Within r²SCAN+D3(BJ), LuHAt2 (space group P63/mmc, #194) is found to have a calculated smallest direct gap of 3.179 eV.
Within r2SCAN, an YCuO3(111) slab (space group Pbcm, #57) (O-terminated, with CuO2 beneath, from the bulk band edges) is found to have a surface ionization energy of 6.5 eV.
glassy Ga–Ge–As–Se (12 at.% Ga, 26 at.% Ge, 31 at.% As and 31 at.% Se) was studied in r²SCAN+rVV10 (remark: a learned potential made the glass; this method failed its lab check; its conductivities tend to be low), where its Allen-Feldman thermal conductivity at 300 K equals 0.207 W/(m K) and its thermal diffusivity at 300 K equals 0.137 mm²/s.
Within r2SCAN, SrPd6As4 (space group P-6m2, #187) is found to have an elastic constant (C11) of 172 GPa, an elastic constant (C12) of 121 GPa, an elastic constant (C13) of 101 GPa, an elastic constant (C33) of 162 GPa and an elastic constant (C44) of 28.5 GPa.
Within PBEsol, VSiO3 (space group C2/c, #15) (remark: not the ground state) is found to have a volume of 10 Å³/atom.
Within r²SCAN + spin-orbit coupling, Sn2S3 (space group P21/m, #11) (remark: The undoped crystal's own electrons and holes change the coefficient by 10 μV/K or more up to 10¹⁸ per cm³ at 600 K and up to 10¹⁹ at 900 K, and the second set's often at heavier doping and lower temperature too. Those values, of which some even have their sign reversed, hang on the gap, and on giving electrons and holes the same relaxation time. r2SCAN usually makes a gap too narrow. HSE06 gives these bands a gap of 0.95 eV) is found to have a undoped Seebeck coefficient (third, 300 K) of -1018 μV/K, a undoped Seebeck coefficient (third, 600 K) of -593 μV/K and a undoped Seebeck coefficient (third, 900 K) of -391 μV/K.
RbNdSe2 (space group R-3m, #166) was studied in HSE06 (remark: 4f levels left out), where its calculated band gap equals 2.6 eV.
C20H10N2 (space group P-1, #2) was studied in TASK, where its hole mass (harmonic mean over directions) equals 3.090 m_e.
Li3Ce2MnS6 (space group C2/m, #12) was studied in r2SCAN, where its spin polarisation of current equals 100 %.
Mn2GeTaSe6 (space group P-1, #2) was studied in r²SCAN+rVV10, where its density equals 6.06 g/cm³, its energy above competing phases equals 60 meV/atom and its cohesive energy equals 4.24 eV/atom.
Ba2N2Se (space group C2/c, #15) was studied in r²SCAN+rVV10, where its mean electron effective mass equals 1.10 m_e.
Within r2SCAN, MnRh5S (space group P4/mmm) is found to have a volume of 14 Å³/atom.
Cs2SrNpO6 (space group Fm-3m) was studied in r2SCAN, where its electrons per atom (filled shells, O 2p) equals 4.7 and its band centre from the Fermi level (filled shells, O 2p) equals -1.79 eV.
Within HSE06, YTiSbO6 (space group P-31c, #163) is found to have an electronic permittivity of 4.01, a refractive index of 2.00, a birefringence of 0.192, a reflectance below the gap of 0.112 and an electronic polarisability of 13.5 Å³ per formula unit.
C on Si's site next to Mg on Si's site in 4H-SiC (space group P63mc) was studied in HSE06, where its binding energy (positive if they attract) (Fermi level at the valence band's top) equals 0.46 eV, its binding energy (positive if they attract) (Fermi level at mid-gap) equals 0.07 eV, its binding energy (positive if they attract) (Fermi level at the conduction band's bottom) equals 0.07 eV and its binding energy (positive if they attract) (between neutral defects) equals 0.46 eV.
Heusler TiCo2Si was studied in MS1, where its density of states within about 0.2 eV of the Fermi level equals 0.216 states/eV per atom, its mean Fermi velocity equals 4.399 10⁵ m/s, its spin polarisation near the Fermi level equals 100 % and its largest spin moment on one atom equals 1.134 μB.
Within HSE06, TiSn4O10 (space group P-1, #2) is found to have a net magnetic moment of 0.0 μB/atom.
Within r2SCAN, BaAg2Al6 (space group P4/mmm, #123) is found to have an absorption of a small sphere in water (400 to 700 nm) of 8.1 μm²/μm³ and an absorption of a small sphere in water (700 to 1350 nm) of 2.4 μm²/μm³.
Cu5Si (space group Cmmm, #65) was studied in r2SCAN, where its highest mode slope equals 3.8 cm-1/GPa, its highest mode Gruneisen parameter equals 2.22, its least Gruneisen parameter of modes from 50 cm-1 equals 1.93 and its bulk modulus equals 164 GPa.
Within GFN1-xTB (tight binding), a neutral Mo-on-W antisite in TaW2MoSe8 (space group P-6m2) (36-atom cell) is found to have a density of states within about 0.4 eV of the Fermi level of 0.311 states/eV per atom.
Within r²SCAN+U, GaMoO3 (space group C2/c, #15) is found to have a largest atomic moment of 1.76 μB and a magnetisation of 0.00 T.
Within HSE06, Mg2ZnAs2 (space group Fdd2, #43) (carriers: both) is found to have a least vertical distance from the holes' band to the next, near its edge, in HSE06 of 0.12 eV and a greater of the two carriers' density-of-states masses in HSE06 of 0.34 mₑ.
Within r²SCAN+rVV10, GaS (space group P-6m2, #187) is found to have a mean Bader basin volume (Ga) of 15.5 Å³ and a mean Bader basin volume (S) of 27.5 Å³.
Mn2VGe (space group Fm-3m, #225) was studied in r2SCAN, where its Curie temperature equals 1930 K, its mean field temperature equals 2530 K, its Curie Weiss temperature equals -2570 K and its magnon bandwidth equals 1040 meV.
Within r2SCAN, SrGa2B2O7 (space group Cmcm, #63) (at a temperature of 300 K) is found to have a lattice thermal conductivity of 2.6 W/(m K), an isotopically pure lattice thermal conductivity of 2.6 W/(m K), a lattice thermal conductivity in 100 nm grains of 2.1 W/(m K), a lattice thermal diffusivity of 1.1 mm²/s and an isochoric heat capacity of 2.33 MJ/(m³ K).
Ba2CuSn2F14 (space group C2/c, #15) was studied in r²SCAN+U, where its magnetisation equals 0.040 T.
V6IrAl (space group Pm-3, #200) was studied in mBEEF, where its density of states within about 0.4 eV of the Fermi level equals 0.873 states/eV per atom.
monolayer MoTe2 on NbSe2 was studied in r²SCAN+rVV10 with HSE06 band edges (remark: this method failed a lab check: a barrier's change between two contacts, against spectra), where its electron barrier equals 1.36 eV and its hole barrier equals 0.016 eV.
LiYCu2P2 (space group P-3m1, #164) was studied in r2SCAN, where its mean Bader basin volume (Li) equals 3.1 Å³, its mean Bader basin volume (Y) equals 14.6 Å³, its mean Bader basin volume (Cu) equals 13.7 Å³ and its mean Bader basin volume (P) equals 22.4 Å³.
SnIrSe (space group P21/c) was studied in r2SCAN, where its rms displacement at 298 K (Se, a) equals 0.064 Å, its rms displacement at 298 K (Se, b) equals 0.062 Å and its rms displacement at 298 K (Se, c) equals 0.063 Å.
Within r2SCAN, Ti6Sn2As (space group P-62m) is found to have an elongation of the equilibrium shape of 1, a flatness of the equilibrium shape of 1.08, a share of the equilibrium shape on its main form of face of 51.2 %, a mean surface energy of the equilibrium shape of 1.74 J/m², a formation energy of a 5 nm particle of -0.325 eV per atom and a sphericity of the equilibrium shape of 0.96.
ordered Si0.5Sn0.5 (space group Pmma, #51) was studied in MS0, where its volume equals 27 Å³/atom.